Q: What does PET-OMat-S (machine-learned potential) give for CuNi2Ga (space group Fm-3m)?
A: The volume of the conventional unit cell is 187.3 Å³ and the number of atoms in the cell is 16.

Q: What does PET-OMat-S (machine-learned potential) give for AlZn2Ca4 (space group R-3m)?
A: The volume of the conventional unit cell (hexagonal axes) is 598.4 Å³ and the number of atoms in the cell is 21.

Task: estimate the MACE-MPA-0 (machine-learned potential) result for Ta3HfSiC2 (space group Cmcm).
Answer: volume of the conventional unit cell (28 atoms) 390.0 Å³

Q: What does DFT-PBE give for rutile (titanium dioxide)?
A: The volume of the conventional unit cell (Z = 2) is 64.15 Å³.

Task: estimate the DFT-PBEsol result for GaInAg2Ti2 (space group P-6m2).
Answer: volume of the conventional unit cell (6 atoms) 102.4 Å³

Task: estimate the PET-MAD-S 1.6 (machine-learned potential) result for YTeF (space group R-3m).
Answer: volume of the conventional unit cell (hexagonal axes) 440.9 Å³ and number of formula units Z 6

Task: estimate the DFT-PBE result for PtNa2 (space group I4/mcm).
Answer: volume of the conventional unit cell 283.0 Å³ and number of formula units Z 4

Task: estimate the DFT-r2SCAN result for calcium zirconium borate (space group R-3).
Answer: volume of the conventional unit cell (hexagonal axes) 340.5 Å³ and number of formula units Z 3

Task: estimate the Stillinger-Weber (force field) result for ZnHg2SSe2 (space group Cmc21).
Answer: volume of the conventional unit cell (24 atoms) 604.7 Å³

Q: What does HSE06+D3 give for HfTe5 (space group Cm)?
A: The volume of the conventional unit cell (Z = 2) is 390.5 Å³ and the volume per atom is 32.54 Å³.

Q: What does DFT-PBEsol give for In6BP4As3 (space group R3m)?
A: The volume of the conventional unit cell (hexagonal axes) is 1031 Å³, the number of formula units Z is 3 and the volume per atom is 24.55 Å³.

Q: What does DFT-PBEsol give for ZnN2O6 (space group Pa-3)?
A: The volume of the conventional unit cell (Z = 4) is 419.2 Å³.

Q: What does WC give for MgPt2In3 (space group R3m)?
A: The volume of the conventional unit cell (hexagonal axes) is 386.1 Å³ and the number of atoms in the cell is 18.

Task: estimate the DFT-PBEsol result for AlGa4Ba4Si3 (space group I-42m).
Answer: volume of the conventional unit cell 636.5 Å³ and number of atoms in the cell 24

Q: What does DFT-HSE06 give for VAgBaNaSe4 (space group I-4)?
A: The volume of the conventional unit cell (16 atoms) is 446.4 Å³.

Q: What does WC give for WC (space group Fm-3m)?
A: The volume of the conventional unit cell (Z = 4) is 82.73 Å³.